Simulation summary

Task: estimate the Boltzmann equation in PET-MAD, on a structure that the potential relaxed and DFT didn't result for Nb3Bi2Te5 in #160 (temperature: 300).
Answer: relative coherence contribution to the lattice thermal conductivity at 300 K (BTE, machine-learned potential) 2.79 %, τ_4ph⁻¹/τ_tot⁻¹ for heat-carrying phonons at T = 300 K (machine-learned potential, Boltzmann equation) 2.2 %, phonon mean free path at 50% cumulative lattice thermal conductivity at 300 K (BTE, machine-learning potential) 95.9 nm, κL along a at 300 K (MLIP, BTE) 4.97 W m-1 K-1, lattice thermal conductivity along the b axis at 300 K from the Boltzmann transport equation with a machine-learning potential 4.97 W m-1 K-1 and c-axis κ_lat at 300 K from Boltzmann transport with a machine-learned force field 5.33 W m-1 K-1

Task: estimate the Boltzmann equation in PET-MAD, on a structure that the potential relaxed and DFT didn't result for ThPtSn in F-43m (temperature: 300).
Answer: relative coherence contribution to the lattice thermal conductivity at 300 K (BTE, machine-learned potential) 2.00 %, τ_4ph⁻¹/τ_tot⁻¹ for heat-carrying phonons at T = 300 K (machine-learned potential, Boltzmann equation) 13.0 %, phonon mean free path at 50% cumulative lattice thermal conductivity at 300 K (BTE, machine-learning potential) 17.5 nm, κL along a at 300 K (MLIP, BTE) 3.34 W m-1 K-1, lattice thermal conductivity along the b axis at 300 K from the Boltzmann transport equation with a machine-learning potential 3.34 W m-1 K-1 and c-axis κ_lat at 300 K from Boltzmann transport with a machine-learned force field 3.34 W m-1 K-1

Q: What does Boltzmann equation in PET-MAD, on a structure that the potential relaxed and DFT didn't give for MgPdBr6 in P-31c (temperature: 300)?
A: The relative coherence contribution to the lattice thermal conductivity at 300 K (BTE, machine-learned potential) is 5.11 %, the τ_4ph⁻¹/τ_tot⁻¹ for heat-carrying phonons at T = 300 K (machine-learned potential, Boltzmann equation) is 7.0 %, the phonon mean free path at 50% cumulative lattice thermal conductivity at 300 K (BTE, machine-learning potential) is 18.5 nm, the κL along a at 300 K (MLIP, BTE) is 2.03 W m-1 K-1, the lattice thermal conductivity along the b axis at 300 K from the Boltzmann transport equation with a machine-learning potential is 2.03 W m-1 K-1 and the c-axis κ_lat at 300 K from Boltzmann transport with a machine-learned force field is 0.35 W m-1 K-1.

Q: What does Boltzmann equation in PET-MAD, on a structure that the potential relaxed and DFT didn't give for MgHfO2F2 in Cmmm (temperature: 300, grain: 20)?
A: The relative coherence contribution to the lattice thermal conductivity at 300 K (BTE, machine-learned potential) is 1.00 %, the τ_4ph⁻¹/τ_tot⁻¹ for heat-carrying phonons at T = 300 K (machine-learned potential, Boltzmann equation) is 5.0 %, the phonon mean free path at 50% cumulative lattice thermal conductivity at 300 K (BTE, machine-learning potential) is 38.4 nm, the κL along a at 300 K (MLIP, BTE) is 11.06 W m-1 K-1, the lattice thermal conductivity along the b axis at 300 K from the Boltzmann transport equation with a machine-learning potential is 15.79 W m-1 K-1 and the c-axis κ_lat at 300 K from Boltzmann transport with a machine-learned force field is 24.52 W m-1 K-1.

Task: estimate the Boltzmann equation in PET-MAD, on a structure that the potential relaxed and DFT didn't result for MgW6O12 in R-3 (temperature: 300).
Answer: relative coherence contribution to the lattice thermal conductivity at 300 K (BTE, machine-learned potential) 2.63 %, τ_4ph⁻¹/τ_tot⁻¹ for heat-carrying phonons at T = 300 K (machine-learned potential, Boltzmann equation) 1.9 %, phonon mean free path at 50% cumulative lattice thermal conductivity at 300 K (BTE, machine-learning potential) 153.6 nm, κL along a at 300 K (MLIP, BTE) 15.79 W m-1 K-1, lattice thermal conductivity along the b axis at 300 K from the Boltzmann transport equation with a machine-learning potential 15.79 W m-1 K-1 and c-axis κ_lat at 300 K from Boltzmann transport with a machine-learned force field 14.94 W m-1 K-1

Q: What does Boltzmann equation in PET-MAD, on a structure that the potential relaxed and DFT didn't give for BaLi2S2 in #139 (temperature: 300)?
A: The relative coherence contribution to the lattice thermal conductivity at 300 K (BTE, machine-learned potential) is 3.34 %, the τ_4ph⁻¹/τ_tot⁻¹ for heat-carrying phonons at T = 300 K (machine-learned potential, Boltzmann equation) is 18.4 %, the phonon mean free path at 50% cumulative lattice thermal conductivity at 300 K (BTE, machine-learning potential) is 14.1 nm, the κL along a at 300 K (MLIP, BTE) is 4.87 W m-1 K-1, the lattice thermal conductivity along the b axis at 300 K from the Boltzmann transport equation with a machine-learning potential is 4.87 W m-1 K-1 and the c-axis κ_lat at 300 K from Boltzmann transport with a machine-learned force field is 3.37 W m-1 K-1.